HSE06 gives BiCuO₂ (P4/nmm, no. 129) a net moment of 0.00 μB/atom.
r2SCAN predicts that ordered Na₀.₃₇₅Li₀.₆₂₅F (F222, no. 22) has a net moment of 0.00 μB/atom.
r2SCAN gives CuLi₂Mn₃P₃ (Imm2, no. 44) a net moment of 0.00 μB/atom.
rev-vdW-DF2 gives H₃Li₄ (R3m, no. 160) a net moment of 0.00 μB/atom.
r2SCAN predicts that Al₃Li (I4/mmm, no. 139) has a net moment of 0.00 μB/atom.
r2SCAN predicts that B₆Ti₂W (R3m, no. 160) has a net moment of 0.00 μB/atom.
r2SCAN predicts that Na3Sc2V3O12 (Ia-3d) has a net moment of 0.00 μB/atom.
r2SCAN predicts that Ac₂MgS₄ (Ama2, no. 40) has a net moment of 0.00 μB/atom.
PBE gives CaPdBi (F-43m) a net moment of 0.00 μB/atom.
r2SCAN predicts that Ir₂MnZr (P4/mmm, no. 123) has a net moment of 0.00 μB/atom.
HSEsol gives CsYCdSe3 (Cmcm) a net moment of 0.00 μB/atom.
PBEsol predicts that S₅Sc₄Tb (I4/m, no. 87) (remark: 4f moments left out) has a net moment of 0.00 μB/atom.
vdW-DF-cx predicts that BaHgOTe (Cmc21) has a net moment of 0.00 μB/atom.
r²SCAN+rVV10 predicts that Na₂SSe₂Sn (Cc, no. 9) has a net moment of 0.00 μB/atom.
PBE predicts that CrWO4 (P-1) has a net moment of 0.00 μB/atom.
HSE06 predicts that LiSiON (R3m) has a net moment of 0.00 μB/atom.
r²SCAN+rVV10 predicts that Ba₁₁Cl₄Te₉ (R3̄m, no. 166) has a net moment of 0.00 μB/atom.
r2SCAN gives phenakite-type BeF₄Li₂ a net moment of 0.00 μB/atom.
HSE06 predicts that CsMoNbO₆ (Imma, no. 74) has a net moment of 0.00 μB/atom.
r2SCAN gives Li2MnCrO4 (C2/c) a net moment of 0.00 μB/atom.
r²SCAN+rVV10 predicts that CsP₂ (P2₁/m, no. 11) has a net moment of 0.00 μB/atom.
r²SCAN+rVV10 gives HgTe₄Tl₂ (Fddd, no. 70) a net moment of 0.00 μB/atom.
PBEsol predicts that Th2Si(P2O7)3 (P-1) has a net moment of 0.00 μB/atom.
HSE06 gives AgLi₇Lu₈O₁₆ (Cm, no. 8) a net moment of 0.00 μB/atom.